Simulation summary

When Pt₇Cu₂ [P3̄1m] is calculated with DFT (r2SCAN), the volume of the unit cell is 131.1 Å³ and the number of atoms in the cell is 9.
When rhombohedral BFO is calculated with PET-OMat-S (machine-learned potential) (remark: not the ground state), the unit-cell volume (hexagonal axes) is 387.9 Å³ and the number of formula units Z is 6.
When Sc₃CoC₄ [Immm] is calculated with DFT (r2SCAN), the volume of the unit cell (16 atoms) is 176.8 Å³.
We ran r2SCAN+D3(BJ)-ATM on Na3HF2 [Immm] and found that its unit cell volume (Z = 2) is 148.1 Å³.
We ran DFT (PBE) on tantala [Cmmm] and found that its cell volume (Z = 2) is 198.0 Å³.
We ran DFT (r2SCAN) on Cs2ThI6 [Fm-3m] and found that its unit cell volume (36 atoms) is 1801 Å³.
When Fe₂NiPtGe₈ [Immm] is calculated with DFT (r2SCAN), the unit cell volume (Z = 2) is 427.6 Å³ and the volume per atom is 17.82 Å³.
When Pb₈SeSTe₆ [P1̄] is calculated with MACE-MPA-0 (machine-learned potential), the unit cell volume is 538.7 Å³, the number of formula units Z is 1 and the volume per atom is 33.67 Å³.